{"formula": "InAl7N8 (indium aluminum nitride)", "sg": "Cm", "case": "Al vacancy, Wyck. 2a, frac. coords. 0.09 0 0.67", "xc": "r²SCAN with HSE06 band edges", "zero phonon line (electron capture at charge -2) [eV]": 1.65, "relaxation energy (electron capture at charge -2) [eV]": 0.66, "mean phonon energy (electron capture at charge -2) [meV]": 73, "lower bound on the Huang Rhys factor (electron capture at charge -2)": 9.0, "classical barrier to nonradiative capture (electron capture at charge -2) [eV]": 0.38, "emission peak if radiative (electron capture at charge -2) [eV]": 1.00}
{"formula": "KLi4NbO5 (potassium lithium niobium oxide)", "sg": "P-1", "case": "O vacancy, 2i site at (0.42, 0.71, 0.87)", "xc": "r²SCAN with HSE06 band edges", "zero phonon line (hole capture at charge +1) [eV]": 3.19, "relaxation energy (hole capture at charge +1) [eV]": 1.31, "mean phonon energy (hole capture at charge +1) [meV]": 56, "lower bound on the Huang Rhys factor (hole capture at charge +1)": 23.3, "emission peak if radiative (hole capture at charge +1) [eV]": 1.88}
{"formula": "K2Na4Be2O5 (potassium sodium beryllium oxide)", "sg": "P42/mnm", "case": "O vacancy, Wyck. 2a, frac. coords. 0 0 0", "xc": "r²SCAN with HSE06 band edges", "remark": "further charges may be stable", "zero phonon line (electron capture at charge +2) [eV]": 2.08, "relaxation energy (electron capture at charge +2) [eV]": 1.14, "mean phonon energy (electron capture at charge +2) [meV]": 48, "lower bound on the Huang Rhys factor (electron capture at charge +2)": 23.7, "classical barrier to nonradiative capture (electron capture at charge +2) [eV]": 0.19, "emission peak if radiative (electron capture at charge +2) [eV]": 0.94}
{"formula": "Cs3Y(PO4)2", "sg": "P21", "case": "N on O's site, site 2a at 0.48 0.8 0.21", "xc": "r²SCAN with HSE06 band edges", "zero phonon line (electron capture at charge 0) [eV]": 3.34, "relaxation energy (electron capture at charge 0) [eV]": 1.34, "mean phonon energy (electron capture at charge 0) [meV]": 69, "lower bound on the Huang Rhys factor (electron capture at charge 0)": 19.5, "emission peak if radiative (electron capture at charge 0) [eV]": 2.00}
{"formula": "Ga2AlN3 (gallium aluminum nitride)", "sg": "Imm2", "case": "Ga vacancy", "xc": "r²SCAN with HSE06 band edges", "zero phonon line (electron capture at charge 0) [eV]": 1.93, "relaxation energy (electron capture at charge 0) [eV]": 0.34, "mean phonon energy (electron capture at charge 0) [meV]": 65, "lower bound on the Huang Rhys factor (electron capture at charge 0)": 5.3, "classical barrier to nonradiative capture (electron capture at charge 0) [eV]": 1.82, "emission peak if radiative (electron capture at charge 0) [eV]": 1.58}
{"formula": "wolframite-type scandium tantalate", "case": "N dopant on an O site, 4g site at (0.28, 0.39, 0.06)", "xc": "r²SCAN with HSE06 band edges", "zero phonon line (electron capture at charge 0) [eV]": 3.65, "relaxation energy (electron capture at charge 0) [eV]": 1.26, "mean phonon energy (electron capture at charge 0) [meV]": 57, "lower bound on the Huang Rhys factor (electron capture at charge 0)": 22.0, "emission peak if radiative (electron capture at charge 0) [eV]": 2.39}
{"formula": "LiBeN", "sg": "P21/c", "case": "N vacancy", "xc": "r²SCAN with HSE06 band edges", "zero phonon line (electron capture at charge +2) [eV]": 2.97, "relaxation energy (electron capture at charge +2) [eV]": 0.81, "mean phonon energy (electron capture at charge +2) [meV]": 88, "lower bound on the Huang Rhys factor (electron capture at charge +2)": 9.2, "classical barrier to nonradiative capture (electron capture at charge +2) [eV]": 1.44, "emission peak if radiative (electron capture at charge +2) [eV]": 2.16}
{"formula": "B3 magnesium telluride", "case": "Te interstitial", "xc": "r²SCAN+rVV10 with HSE06 band edges", "remark": "further charges may be stable", "zero phonon line (electron capture at charge +2) [eV]": 2.67, "relaxation energy (electron capture at charge +2) [eV]": 1.07, "emission peak if radiative (electron capture at charge +2) [eV]": 1.60, "emission width at 300 K (electron capture at charge +2) [eV]": 0.57}
{"formula": "Ca5SeS4", "sg": "C2/m", "case": "S interstitial", "xc": "r²SCAN with HSE06 band edges", "zero phonon line (hole capture at charge -2) [eV]": 2.75, "relaxation energy (hole capture at charge -2) [eV]": 1.24, "mean phonon energy (hole capture at charge -2) [meV]": 24, "lower bound on the Huang Rhys factor (hole capture at charge -2)": 51.8, "classical barrier to nonradiative capture (hole capture at charge -2) [eV]": 0.46, "emission peak if radiative (hole capture at charge -2) [eV]": 1.51}
{"formula": "ZrW2O8", "sg": "P213", "case": "Mn on Zr's site", "xc": "r²SCAN with HSE06 band edges", "remark": "further charges may be stable", "zero phonon line (hole capture at charge -1) [eV]": 2.82, "relaxation energy (hole capture at charge -1) [eV]": 1.11, "mean phonon energy (hole capture at charge -1) [meV]": 77, "classical barrier to nonradiative capture (hole capture at charge -1) [eV]": 0.66, "emission peak if radiative (hole capture at charge -1) [eV]": 1.71, "emission width at 300 K (hole capture at charge -1) [eV]": 0.72}
{"formula": "orthorhombic SiP", "sg": "Cmc21", "case": "Se on P's site, site 4a at 0 0.0 0.64", "xc": "r²SCAN+rVV10 with HSE06 band edges", "remark": "further charges may be stable", "zero phonon line (hole capture at charge -1) [eV]": 1.50, "relaxation energy (hole capture at charge -1) [eV]": 0.85, "mean phonon energy (hole capture at charge -1) [meV]": 17, "lower bound on the Huang Rhys factor (hole capture at charge -1)": 49.7, "classical barrier to nonradiative capture (hole capture at charge -1) [eV]": 0.13, "emission peak if radiative (hole capture at charge -1) [eV]": 0.65}
{"formula": "Pb2(BO3)Br", "sg": "P321", "case": "interstitial H", "xc": "r²SCAN with HSE06 band edges", "zero phonon line (hole capture at charge -1) [eV]": 2.25, "relaxation energy (hole capture at charge -1) [eV]": 1.78}